Computed values

We ran r2SCAN + spin-orbit coupling on holes in Ba(OH)2 [P21/c] (remark: The holes are so heavy that they may hop rather than move in bands, which the calculation assumes) and found that its Seebeck coefficient at 600 K (doping 1e+18 per cm³) is 771 μV/K, its Seebeck coefficient at 600 K (doping 1e+19 per cm³) is 572 μV/K, its Seebeck coefficient at 600 K (doping 1e+20 per cm³) is 375 μV/K and its Seebeck coefficient at 600 K (doping 1e+21 per cm³) is 185 μV/K.
When conduction-band electrons in chalcopyrite BeGeP2 is calculated with r2SCAN + spin-orbit coupling (remark: The undoped crystal's own electrons and holes change the coefficient by 10 μV/K or more up to 10¹⁸ per cm³ at 900 K, and the second set's often at heavier doping and lower temperature too. Those values hang on the gap, and on giving electrons and holes the same relaxation time. r2SCAN usually makes a gap too narrow. HSE06 gives these bands a gap of 1.58 eV), the Seebeck coefficient at 600 K (doping 1e+18 per cm³) is -541 μV/K, the Seebeck coefficient at 600 K (doping 1e+19 per cm³) is -346 μV/K, the Seebeck coefficient at 600 K (doping 1e+20 per cm³) is -172 μV/K and the Seebeck coefficient at 600 K (doping 1e+21 per cm³) is -75 μV/K.
When holes in SrTiTeO6 [P312] is calculated with r2SCAN + spin-orbit coupling (remark: The holes are so heavy that they may hop rather than move in bands, which the calculation assumes), the Seebeck coefficient at 600 K (doping 1e+18 per cm³) is 826 μV/K, the Seebeck coefficient at 600 K (doping 1e+19 per cm³) is 628 μV/K, the Seebeck coefficient at 600 K (doping 1e+20 per cm³) is 429 μV/K and the Seebeck coefficient at 600 K (doping 1e+21 per cm³) is 229 μV/K.
We ran HSE06 + spin-orbit coupling on conduction-band electrons in AuYO3 [Pbcm, orthorhombic] and found that its Seebeck coefficient at 600 K (doping 1e+18 per cm³) is -790 μV/K, its Seebeck coefficient at 600 K (doping 1e+19 per cm³) is -592 μV/K, its Seebeck coefficient at 600 K (doping 1e+20 per cm³) is -393 μV/K and its Seebeck coefficient at 600 K (doping 1e+21 per cm³) is -195 μV/K.
When electrons in Cu2HgSiS4 [Pmn21] is calculated with HSE06 + spin-orbit coupling, the Seebeck coefficient at 600 K (doping 1e+18 per cm³) is -406 μV/K, the Seebeck coefficient at 600 K (doping 1e+19 per cm³) is -216 μV/K and the Seebeck coefficient at 600 K (doping 1e+20 per cm³) is -78 μV/K.
When conduction-band electrons in NbCu2KS4 [Ama2, orthorhombic] is calculated with HSE06 + spin-orbit coupling, the Seebeck coefficient at 600 K (doping 1e+18 per cm³) is -752 μV/K, the Seebeck coefficient at 600 K (doping 1e+19 per cm³) is -553 μV/K, the Seebeck coefficient at 600 K (doping 1e+20 per cm³) is -355 μV/K and the Seebeck coefficient at 600 K (doping 1e+21 per cm³) is -156 μV/K.
When electrons in NbSbO4 [Pna21] is calculated with HSE06 + spin-orbit coupling, the Seebeck coefficient at 600 K (doping 1e+18 per cm³) is -800 μV/K, the Seebeck coefficient at 600 K (doping 1e+19 per cm³) is -601 μV/K, the Seebeck coefficient at 600 K (doping 1e+20 per cm³) is -403 μV/K and the Seebeck coefficient at 600 K (doping 1e+21 per cm³) is -207 μV/K.
We ran r2SCAN + spin-orbit coupling on conduction-band electrons in CuRbO [I4/mmm, tetragonal] and found that its Seebeck coefficient at 600 K (doping 1e+18 per cm³) is -561 μV/K, its Seebeck coefficient at 600 K (doping 1e+19 per cm³) is -365 μV/K, its Seebeck coefficient at 600 K (doping 1e+20 per cm³) is -186 μV/K and its Seebeck coefficient at 600 K (doping 1e+21 per cm³) is -57 μV/K.